DFT results

* Mg2InN (space group P63/mmc): r2SCAN unit cell volume 135.8 Å³, number of atoms in the cell 8, volume per atom 16.98 Å³